| formula | symmetry | theory | Debye-averaged speed of sound [km/s] | highest acoustic velocity v$_{max}$ over all propagation directions [km/s] | min. single-crystal sound speed (all directions) [km/s] | acoustic impedance Z (polycrystal) [MRayl] | Cahill–Watson–Pohl κ$_L$,min at T = 300 K [W/(m·K)] |
|---|---|---|---|---|---|---|---|
| KAuSe2 | P4/mbm | r2SCAN | 1.52 | 4.10 | 1.16 | 15.5 | 0.33 |